First-principles data

| Crystal | Space group | System | Theory | Cubic force at classical thermal amplitudes (% of harmonic) | 100 × τ_4ph⁻¹/τ_total⁻¹ for heat-carrying modes | Percentage of κ_lat carried by phonon coherences |
|---|---|---|---|---|---|---|
| UNd3O6Cl3 | P63/m | temp. 600 K | r2SCAN | 19 | 13 | 45 |
| HgP2 | Pna21 | temp. 300 K | r2SCAN | 18 | 17 | 3 |
| Al3CuSe5 | P1 | temp. 300 K | r2SCAN | 18 | 9 | 2 |
| Rh3V | Pm-3m | temp. 600 K | r2SCAN | 21 | 32 | 4 |
| Sr4OF6 | P42/nmc | temp. 600 K | r2SCAN | 30 | 11 | 19 |
| RhBiSr3O6 | R-3c | temp. 600 K | r2SCAN | 22 | 9 | 28 |
| Cs2Mo3O9(SeO3) | P63 | at 300 K | r2SCAN | 15 | 11 | 27 |
| BiCuO2 | P21/m | at 300 K | r2SCAN+rVV10 | 19 | 9 | 4 |
| MoW3Te2Se6 | P-6m2 | temp. 600 K | r2SCAN+rVV10 | 17 | 5 | 0.00 |
| IrTe6Br3 | R-3c | temp. 300 K | r2SCAN+rVV10 | 16 | 14 | 11 |
| Ba2VS3F2 | Pnma | at 300 K | r2SCAN | 20 | 6 | 8 |
| CsNiI3 | P63/mmc | at 300 K | r2SCAN+U+rVV10 | 28 | 22 | 13 |
| LaHBr2 | P63/mmc | temp. 600 K | r2SCAN+rVV10 | 29 | 18 | 2 |
| ScSe2 | C2/m | temp. 600 K | r2SCAN | 28 | 15 | 7 |
| orthorhombic SiAs2 | - | temp. 600 K | r2SCAN+rVV10 | 20 | 13 | 1 |
| In2Ag2SeS3 | C2 | temp. 300 K | r2SCAN+rVV10 | 24 | 39 | 23 |